Ta4Cr9 (R-3m) was studied in DFT (r2SCAN), where its total magnetization equals 0.00 μB per formula unit.
Al1 Ru1 Ta1 V1 (F-43m) was studied in DFT (LDA), where its total spin moment equals 2.50 μB/formula unit.
Br2 Cu1 (Pa-3) was studied in DFT (LDA) (remark: doubtful), where its magnetic moment per formula unit equals 0.00 μB.
Within DFT (PBEsol), Fe3 Pd5 (Pm) (remark: another spin order may be lower) is found to have a magnetic moment of 10.24 μB per formula unit.
Within DFT (r2SCAN), P2 Pd1 Ru1 Zr2 (P2₁/m) is found to have a total magnetic moment per formula unit of 0.00 μB.
Ba1 N4 Ti2 Zn1 (Ama2) was studied in DFT (r2SCAN), where its magnetic moment equals 0.00 μB/formula unit.
In5 La3 O12 (Ia-3d) was studied in hybrid DFT (HSE06), where its magnetic moment equals 0.00 μB/formula unit.
Bi2 K1 O6 Sr1 (Pmc2₁) was studied in DFT (r2SCAN), where its magnetic moment equals 0.00 μB per formula unit.